Computed values

Li$_{3}$Lu$_{2}$ScPt$_{3}$Pb$_{3}$ (Imm2) was studied in DFT-r2SCAN, where its cell volume (Z = 2) equals 445.6 Å³ and its volume per atom equals 18.56 Å³.
Within r2SCAN+rVV10, Na$_{3}$LiTe$_{2}$ (P$\bar{4}$m2) is found to have a volume of the unit cell (6 atoms) of 177.4 Å³.
Fr2NaInF6 (Fm-3m) was studied in PET-MAD-S 1.6 (machine-learned potential), where its unit cell volume (40 atoms) equals 737.7 Å³ and its volume per atom equals 18.44 Å³.
La$_{2}$Zr$_{2}$O$_{5}$Te$_{2}$ (I4/mmm) was studied in r2SCAN+rVV10, where its cell volume equals 451.7 Å³, its number of atoms in the cell equals 22 and its volume per atom equals 20.53 Å³.
Within DFT-r2SCAN, CeSc$_{3}$S$_{6}$ (P2$_{1}$/m) is found to have a volume of the unit cell (20 atoms) of 419.2 Å³ and a volume per atom of 20.96 Å³.
Sn2SSe (R-3m) was studied in SevenNet-0 (machine-learned potential), where its conventional cell volume (hexagonal axes) equals 317.2 Å³ and its number of atoms in the cell equals 12.
Within DFT-PBE, HfZr$_{2}$GeO$_{8}$ (P$\bar{4}$m2) is found to have a unit cell volume (Z = 1) of 135.1 Å³.
Ti$_{5}$FeSb$_{2}$ (I4/mcm) was studied in DFT-r2SCAN, where its unit cell volume equals 556.2 Å³ and its number of formula units Z equals 4.
Within DFT-r2SCAN, anatase TiO2 (I41/amd) is found to have a cell volume of 137.5 Å³ and a number of atoms in the cell of 12.
MoGeSi (I4mm) was studied in optB86b-vdW, where its cell volume V equals 85.99 Å³, its number of atoms in the cell equals 6 and its volume per atom equals 14.33 Å³.
Within DFT-r2SCAN, Th3Co (Pnma) is found to have a unit cell volume of 431.5 Å³ and a number of atoms in the cell of 16.
Al$_{3}$InGe$_{4}$O$_{14}$ (R$\bar{3}$m) was studied in MACE-MPA-0 (machine-learned potential), where its conventional cell volume (hexagonal axes) equals 648.5 Å³ and its number of atoms in the cell equals 66.